DFT results

| compound | symmetry | method | remark | result |
|---|---|---|---|---|
| Zn₃HgCd₂Te₆ | P3m1 | PET-OMat-S (machine-learned potential) | - | conventional cell volume (12 atoms) 395.7 Å³ |
| rock-salt zirconium monocarbide | - | MS2 | - | conventional cell volume (8 atoms) 103.6 Å³ |
| Ca2Rh12Sb7 | P-6 | r²SCAN | - | conventional cell volume (Z = 1) 381.4 Å³ |
| GaPd₂Fe | P4/mmm | LDA | - | conventional cell volume 53.30 Å³; number of atoms in the cell 4 |
| Nb2VFe3 | P63/mmc | r²SCAN | - | conventional cell volume (12 atoms) 166.9 Å³ |
| Ni₂PtPd | Cmmm | MACE-MPA-0 (machine-learned potential) | - | conventional cell volume (Z = 2) 106.3 Å³; volume per atom 13.29 Å³ |
| Al₆As₂PSb₃ | Pmm2 | PBE | - | conventional cell volume (12 atoms) 313.6 Å³ |
| Hf₄Te₅S | C2/m | r²SCAN | doubtful | conventional cell volume (20 atoms) 520.1 Å³ |
| PaPb₃Tl₂Se₆ | C2/m | r2SCAN+rVV10 | - | conventional cell volume 717.1 Å³; number of formula units Z 2 |
| Sr2FeOsO6 | I4/mmm | PET-OMat-S (machine-learned potential) | - | conventional cell volume (20 atoms) 250.6 Å³ |
| GaCl₂I | C2/m | LDA | - | conventional cell volume 491.1 Å³; number of atoms in the cell 16 |
| BiInB₂O₆ | R3̄ | HSE06 | - | conventional cell volume (hexagonal axes, 30 atoms) 350.7 Å³ |